Calculated properties

Compound  Symmetry  Method  Minimum vertical band gap from one-shot GW with spin-orbit coupling [eV]  Theoretical energy difference between the lowest direct and fundamental quasiparticle gaps (G₀W₀ including spin–orbit coupling) [eV]
HgNO3  P21  G₀W₀@r2SCAN (with r2SCAN's spin-orbit coupling added)  5.22  0.00